formula	symmetry	case	theory	remark	result
I4/mmm NbGa3(112) on P-3m1 CaMg2As2(0001)	-	-	r2SCAN+rVV10	-	minimum distance across the interface d_min 2.64 Å; interface dipole Δ 1.24 eV
Al2S3	No. 36	-	r2SCAN+rVV10 and r2SCAN	-	vibrational frequency with the highest IR intensity 350 cm^-1; band strength A of the most intense IR absorption 607 km/mol; total IR intensity 2718 km/mol; ωLO,max 563 cm^-1
C20H14MnO10	P-1	-	r2SCAN+rVV10	-	effective mass of holes in the [110] direction 4.8 mₑ
Li3TlTiS4	P-43m	interstitial S	r2SCAN+rVV10 with HSE06 band edges	-	(2+/+) charge transition level above the VBM 0.55 eV; (2+/+) charge transition level below the CBM 3.06 eV; (+/0) charge transition level above the VBM 0.60 eV; (+/0) charge transition level below the CBM 3.00 eV; (0/2−) charge transition level above the VBM 2.84 eV; (0/2−) charge transition level below the CBM 0.76 eV
C7H9N3O2	No. 2	-	r2SCAN+rVV10	-	convex hull distance ΔE_hull 239 meV atom⁻¹; energy of cohesion 4.74 eV/atom; calculated density 1.48 g/cc
Al2CaMg3	No. 12	-	DFT-r2SCAN	-	hyperbolic window width 0.00 eV; interband ε2 averaged over 800–2500 nm 54
MoO12P4	No. 2	-	r2SCAN+U	-	average volume per atom 13 A^3/atom
Al3Mg9Sr	No. 12	-	DFT-r2SCAN	-	Sr-site Vzz -1.67 ×10²¹ V/m²; EFG asymmetry (Sr) 0.16; unsigned quadrupole coupling constant (QCC) of Sr 12.3 MHz; max. NQR freq. (Sr) 2.05 MHz
CoGeSn	No. 216	-	DFT-r2SCAN	-	a-axis length 5.891 Å; calculated density 8.132 g/cc; mean nearest-neighbour distance 2.551 Å
Mg2AuN	R3m	-	PET-OMAD-S (machine-learned potential)	-	lowest optical phonon frequency at Γ (imaginary shown as negative) 87.54 cm^-1
AgCl9K3Mg2	No. 12	-	r2SCAN+rVV10	-	electron effective mass along b 1.0 mₑ; electron effective mass at 5° from c* 1.7 mₑ; electron effective mass me* at 5° from a 7.4 mₑ
I-42d AgInS2(110) on I-42d CuGaSe2(110)	-	-	DFT-HSE06	not checked against measurements	valence band offset of the film with respect to the substrate -0.70 eV; conduction band offset of the film with respect to the substrate -0.62 eV
AuCeFrS3	No. 63	-	r2SCAN+rVV10	-	calculated E_gap 0.9 eV
β-CrO4P	-	-	r2SCAN+U	-	shear modulus of elasticity 89.0 GPa; modulus of elasticity 219 GPa; Poisson coefficient 0.23; calculated density 3.94 g/cc; bulk modulus B 125 GPa; elastic anisotropy (universal index) 0.51
Ge4PSbTe4	No. 160	temperature: 300	self-consistent phonons (a learned potential corrected by r2SCAN+rVV10, on DFT's structure as the potential relaxed it when warm)	-	static ω_min in the supercell (SCPH, r2SCAN-corrected ML potential, T = 300 K) 16 cm^-1; SCPH static frequency of the lowest cell-doubling phonon at 300 K with an r2SCAN-corrected MLIP 16 cm^-1; static-limit frequency of the softest q = 0 optical phonon at 300 K from SCPH with a machine-learned force field corrected to r²SCAN 33 cm^-1; lowest optical ω_static(Γ), if polar (SCPH, 300 K, r2SCAN-corrected MLP) 33 cm^-1; SCPH volume V at T = 300 K with an interatomic potential corrected to the r2SCAN level 26.72 A^3/atom; vibrational free energy at 300 K from SCPH with an r2SCAN-corrected potential -52.8 meV atom⁻¹
PSn3Y5	No. 193	-	DFT-r2SCAN	-	incompressibility 68 GPa